Calculated properties

With HSE12s, we obtain for IrPdCuGa (space group F-43m) (at 10 GPa) a density of states within about 0.2 eV of the Fermi energy of 0.249 states/eV per atom and a mean magnitude of the group velocity on the Fermi surface of 7.805 10⁵ m/s.
With PBEsol+SOC, we obtain for Mn₄KAs₃ (space group P4/mmm) a density of states within about 0.2 eV of the Fermi energy of 0.907 states/eV per atom, a largest atomic spin magnetic moment of 3.484 μB and a largest magnitude of the atomic orbital moment μL of 0.029 μB.
With DFT-r2SCAN, we obtain for AgPd₃Sc₂ (space group P4mm) (+2% equibiaxial strain in (001), other strain components zero) a density of states within about 0.2 eV of the Fermi energy of 0.562 states/eV per atom, a strain energy of 10.11 meV per atom and an average in-plane stress (tensile positive) of 4.637 GPa.
Calculations on SnZnY (space group P6₃/mmc) with vdW-DF3-opt2 yield a density of states within about 0.2 eV of the Fermi energy of 0.501 states/eV per atom.
Calculations on In3GaBAs5 (space group R3m) with DFT-r2SCAN yield a density of states within about 0.2 eV of the Fermi energy of 0.038 states/eV per atom.
Calculations on NiNbTiSi₃ (space group Amm2) with DFT-r2SCAN yield a density of states within about 0.2 eV of the Fermi energy of 0.576 states/eV per atom.
With DFT-PBEsol, we obtain for CdCu₂GeSe₂Te₂ (space group Fmm2) (uniaxial ε_[100] = -2.4%, ε⊥ = 0) a density of states within about 0.2 eV of the Fermi energy of 0.050 states/eV per atom, a strain energy of 4.588 meV per atom and a longitudinal stress in uniaxial tension (+) or compression (−) of -2.380 GPa.
With BLYP, we obtain for hexagonal ZrO (biaxially strained by +1.5% in the (0001) plane) a density of states within about 0.2 eV of the Fermi energy of 0.083 states/eV per atom, a strain energy of 5.617 meV per atom and an average in-plane stress (tensile positive) of 4.167 GPa.
Calculations on Sn₄Ag₃LiBa₂ (space group P4̄m2) with DFT-PBEsol yield a density of states within about 0.2 eV of the Fermi energy of 0.543 states/eV per atom.
Calculations on Ga₂Rh₂Y(1 0 0) surface (space group P4/nmm) (8.4 Å thick film) with r²SCAN+SOC yield a density of states within about 0.2 eV of the Fermi energy of 0.457 states/eV per atom.
With DFT-r2SCAN, we obtain for half-Heusler CuMgBi (space group F-43m) (at 3 GPa) a density of states within about 0.2 eV of the Fermi energy of 0.144 states/eV per atom.
With DFT-HSE06, we obtain for PtZnSi (space group F-43m) a density of states within about 0.2 eV of the Fermi energy of 0.328 states/eV per atom and a mean magnitude of the group velocity on the Fermi surface of 12.04 10⁵ m/s.